Simulation summary

Task: estimate the r²SCAN result for MgAl [Cmcm, #63].
Answer: volume-normalized absorption cross section of a small nanosphere in water (400–700 nm) 5.7 μm²/μm³ and volume-normalized absorption cross section of a small nanosphere in water (700–1350 nm) 1.7 μm²/μm³

Q: What does r²SCAN give for Ca2Au7Ga [P-4m2, #115]?
A: The volume-normalized absorption cross section of a small nanosphere in water (400–700 nm) is 29 μm²/μm³ and the volume-normalized absorption cross section of a small nanosphere in water (700–1350 nm) is 4.5 μm²/μm³.

Q: What does r²SCAN give for Sc2CuAg [P4/mmm, #123]?
A: The volume-normalized absorption cross section of a small nanosphere in water (400–700 nm) is 26 μm²/μm³ and the volume-normalized absorption cross section of a small nanosphere in water (700–1350 nm) is 10 μm²/μm³.

Task: estimate the r²SCAN result for Zr4CuAl2 [I4mm, #107].
Answer: volume-normalized absorption cross section of a small nanosphere in water (400–700 nm) 16 μm²/μm³ and volume-normalized absorption cross section of a small nanosphere in water (700–1350 nm) 4.6 μm²/μm³

Task: estimate the r²SCAN result for Ba2Ir3PtSb4 [P-4m2, #115].
Answer: volume-normalized absorption cross section of a small nanosphere in water (400–700 nm) 25 μm²/μm³ and volume-normalized absorption cross section of a small nanosphere in water (700–1350 nm) 7.4 μm²/μm³

Q: What does r²SCAN give for Sc8C3OS4 [R-3m, #166]?
A: The volume-normalized absorption cross section of a small nanosphere in water (400–700 nm) is 11 μm²/μm³ and the volume-normalized absorption cross section of a small nanosphere in water (700–1350 nm) is 14 μm²/μm³.

Task: estimate the r²SCAN result for MgFe5 [F-43m, #216].
Answer: volume-normalized absorption cross section of a small nanosphere in water (400–700 nm) 16 μm²/μm³ and volume-normalized absorption cross section of a small nanosphere in water (700–1350 nm) 5.7 μm²/μm³

Q: What does r²SCAN give for Pt3Cu4Zn [Immm, #71]?
A: The volume-normalized absorption cross section of a small nanosphere in water (400–700 nm) is 16 μm²/μm³ and the volume-normalized absorption cross section of a small nanosphere in water (700–1350 nm) is 3.8 μm²/μm³.

Task: estimate the r²SCAN result for SrCu8As4 [I4/m, #87].
Answer: volume-normalized absorption cross section of a small nanosphere in water (400–700 nm) 14 μm²/μm³ and volume-normalized absorption cross section of a small nanosphere in water (700–1350 nm) 7.7 μm²/μm³

Q: What does r²SCAN give for LaHfIr2Zn [I-4m2, #119]?
A: The volume-normalized absorption cross section of a small nanosphere in water (400–700 nm) is 13 μm²/μm³ and the volume-normalized absorption cross section of a small nanosphere in water (700–1350 nm) is 5.8 μm²/μm³.

Task: estimate the r²SCAN result for MgCoGa4 [Pmma, #51].
Answer: volume-normalized absorption cross section of a small nanosphere in water (400–700 nm) 8.1 μm²/μm³ and volume-normalized absorption cross section of a small nanosphere in water (700–1350 nm) 3.2 μm²/μm³

Q: What does r²SCAN give for Zr4GaC2Sb [P-6m2, #187]?
A: The volume-normalized absorption cross section of a small nanosphere in water (400–700 nm) is 18 μm²/μm³ and the volume-normalized absorption cross section of a small nanosphere in water (700–1350 nm) is 5.5 μm²/μm³.